Compound & Symmetry & Method & Result \\
\hline
Ba4GaSbO8 & Cmmm & DFT (r2SCAN) & elastic constant (C11) 179 GPa; elastic constant (C12) 72.8 GPa; elastic constant (C13) 32.9 GPa; elastic constant (C22) 190 GPa; elastic constant (C23) 70.9 GPa; elastic constant (C33) 181 GPa \\
La2RuIrB2N2 & P-4m2, No. 115 & DFT (r2SCAN) & elastic constant (C11) 248 GPa; elastic constant (C12) 162 GPa; elastic constant (C13) 137 GPa; elastic constant (C33) 301 GPa; elastic constant (C44) 73.3 GPa; elastic constant (C66) 102 GPa \\
La2Mg4PtAu & Amm2, No. 38 & DFT (r2SCAN) & elastic constant (C11) 80.2 GPa; elastic constant (C12) 51.2 GPa; elastic constant (C13) 33.1 GPa; elastic constant (C22) 85.2 GPa; elastic constant (C23) 50.4 GPa; elastic constant (C33) 105 GPa \\
ZnAl2Se4 (zinc aluminum selenide) & Fd-3m, No. 227 & DFT (r2SCAN) & elastic constant (C11) 105 GPa; elastic constant (C12) 61.1 GPa; elastic constant (C44) 57.7 GPa \\
Zr2Se & Pnnm & DFT (r2SCAN) & elastic constant (C11) 214 GPa; elastic constant (C12) 62.8 GPa; elastic constant (C13) 94.1 GPa; elastic constant (C22) 192 GPa; elastic constant (C23) 112 GPa; elastic constant (C33) 186 GPa \\
Nb2CoZn3 & P63/mmc, No. 194 & DFT (r2SCAN) & elastic constant (C11) 288 GPa; elastic constant (C12) 107 GPa; elastic constant (C13) 99.7 GPa; elastic constant (C33) 280 GPa; elastic constant (C44) 95.0 GPa \\
Sr2Mg2Au & C2/c, No. 15 & DFT (r2SCAN) & elastic constant (C44) 16.8 GPa; elastic constant (C55) 16.7 GPa; elastic constant (C66) 4.5 GPa; elastic constant (C15) -9.6 GPa; elastic constant (C25) 2.6 GPa; elastic constant (C35) -0.6 GPa \\
PdC10N2H10Cl2 & P-1, No. 2 & r²SCAN+rVV10 & elastic constant (C44) 3.7 GPa; elastic constant (C55) 9.2 GPa; elastic constant (C66) 8.4 GPa; elastic constant (C14) -0.1 GPa; elastic constant (C15) 0.8 GPa; elastic constant (C16) -4.8 GPa \\
CrCoAl12 & Amm2 & DFT (r2SCAN) & elastic constant (C11) 178 GPa; elastic constant (C12) 55.9 GPa; elastic constant (C13) 76.3 GPa; elastic constant (C22) 249 GPa; elastic constant (C23) 35.7 GPa; elastic constant (C33) 208 GPa \\
Ca3MgZn & Cmcm & DFT (r2SCAN) & elastic constant (C44) 23.5 GPa; elastic constant (C55) 12.6 GPa; elastic constant (C66) 23.0 GPa \\
VF4 & P21/c & r²SCAN+U+rVV10 & elastic constant (C46) -21.0 GPa \\
TaNbCo2 & P21/m & DFT (r2SCAN) & elastic constant (C44) 121 GPa; elastic constant (C55) 57.0 GPa; elastic constant (C66) 132 GPa; elastic constant (C15) 52.7 GPa; elastic constant (C25) -6.8 GPa; elastic constant (C35) -31.0 GPa \\
MnCu2Au2 & C2/m, No. 12 & DFT (r2SCAN) & elastic constant (C44) 65.6 GPa; elastic constant (C55) 39.2 GPa; elastic constant (C66) 66.0 GPa; elastic constant (C15) 15.9 GPa; elastic constant (C25) 5.4 GPa; elastic constant (C35) -14.4 GPa \\
NbW2Mo5 & I4/mmm, No. 139 & DFT (r2SCAN) & elastic constant (C11) 487 GPa; elastic constant (C12) 166 GPa; elastic constant (C13) 165 GPa; elastic constant (C33) 486 GPa; elastic constant (C44) 106 GPa; elastic constant (C66) 107 GPa \\
CoNi2Sb6 & P-31m, No. 162 & DFT (r2SCAN) & elastic constant (C11) 191 GPa; elastic constant (C12) 51.0 GPa; elastic constant (C13) 67.6 GPa; elastic constant (C33) 144 GPa; elastic constant (C44) 91.8 GPa; elastic constant (C15) -14.5 GPa \\
Nb2Pd8Pt & C2/m & DFT (r2SCAN) & elastic constant (C44) 101 GPa; elastic constant (C55) 57.5 GPa; elastic constant (C66) 110 GPa; elastic constant (C15) -17.0 GPa; elastic constant (C25) 5.5 GPa; elastic constant (C35) 20.2 GPa \\